Task: estimate the hybrid DFT (HSE06) result for a-Si-Ta-O-N (cation ratio Si:Ta = 72:28, N/(N+O) = 0.08) (remark: a learned potential made the glass).
Answer: calculated band gap E$_g$ including band-tail states 4.382 eV